Simulation summary

Formula; Symmetry; Theory; Remark; Result
rhombohedral NiTiO3(0001) on top of rhombohedral Sb2Te3(0001); -; r2SCAN+rVV10; -; "work of separation 0.50 J/m^2; shortest interatomic distance across the interface 2.88 Å; interface dipole barrier 0.40 eV"
monoclinic Al4P6S18; C2; r2SCAN+rVV10 and r2SCAN; signs depend on the cell's orientation; "piezoelectric coefficient e14 -0.01 C m⁻²; piezoelectric coefficient e16 -0.10 C m⁻²; piezoelectric coefficient e21 -0.10 C m⁻²; piezoelectric coefficient e22 0.10 C m⁻²; piezoelectric coefficient e23 0.01 C m⁻²; piezoelectric coefficient e25 0.01 C m⁻²"
orthorhombic CuPu2RbSe4; Cmcm; r2SCAN+rVV10; -; "main component V_zz of the EFG tensor at Rb -1.46 ×10²¹ V/m²; EFG asymmetry (Rb) 0.30; magnitude of the Rb quadrupole coupling constant 4.70 MHz; highest Rb NQR frequency 2.39 MHz; main component V_zz of the EFG tensor at Cu -2.02 ×10²¹ V/m²; EFG asymmetry (Cu) 0.97"
KTaO3/SrSn0.25Ti0.75O3 on SrTiO3(001); -; a dielectric-dependent hybrid with spin–orbit coupling; -; "VBO (KTaO3 relative to SrSn0.25Ti0.75O3) -0.233 eV; calculated bandgap of KTaO3 3.854 eV; calculated bandgap of SrSn0.25Ti0.75O3 3.813 eV"